Compound  Symmetry  Functional  Remark  Alloy formation enthalpy from the P4/nmm parent compounds Sc2S and Sc2Te [meV per atom]
ordered Sc2Te0.75S0.25  I4mm  DFT-PBEsol  doubtful: the cell and its end members may not have kept one structure  54.80